Calculated properties

Task: estimate the HSE06 hybrid DFT result for RuTiZrN3 [P312, trigonal].
Answer: unit cell volume 124.9 Å³ and number of atoms in the cell 12

Task: estimate the r2SCAN+rVV10 result for LuLaS3 [Pnma, orthorhombic].
Answer: volume of the conventional unit cell 458.4 Å³ and number of formula units Z 4

Task: estimate the GGA-PBE result for GeTaCSn [P3m1].
Answer: cell volume 74.62 Å³ and number of formula units Z 1

Task: estimate the r2SCAN+SOC result for ZnCa [Cmcm, orthorhombic].
Answer: unit cell volume 208.9 Å³, number of atoms in the cell 8 and volume per atom 26.12 Å³

Task: estimate the r2SCAN meta-GGA result for Al7Ca2 [R-3m, rhombohedral].
Answer: cell volume V (hexagonal axes, Z = 6) 1088 Å³ and volume per atom 20.15 Å³

Q: What does r2SCAN meta-GGA give for HgAsP [I212121]?
A: The unit-cell volume (Z = 4) is 291.6 Å³.

Task: estimate the DFT-LDA result for CoTe2 [P-3m1, trigonal].
Answer: volume of the conventional unit cell 63.21 Å³ and number of formula units Z 1

Task: estimate the rVV10 result for Ga2CrS4 [P-3m1, trigonal].
Answer: cell volume 145.7 Å³ and number of atoms in the cell 7

Q: What does PBE+D3(BJ) give for TaS2 [R-3m]?
A: The unit-cell volume (hexagonal axes) is 337.8 Å³ and the number of formula units Z is 6.

Task: estimate the r2SCAN meta-GGA result for CdHf5 [P-62m].
Answer: unit cell volume (Z = 1) 131.0 Å³

Task: estimate the PET-MAD-S 1.6 (machine-learned potential) result for SnZnCs6S6 [Cm, monoclinic].
Answer: conventional cell volume (28 atoms) 1027 Å³

Task: estimate the r2SCAN meta-GGA result for AlIn5As6 [R3, rhombohedral].
Answer: conventional cell volume (hexagonal axes) 987.6 Å³ and number of formula units Z 3